compound & space group & case & theory & holes' conductivity mass on HSE06's bands [mₑ] \\
\hline
TmAgTe2 & P-421m & carriers: holes & a thermal average over PBEsol's bands (fitted to HSE06's) & 0.417 \\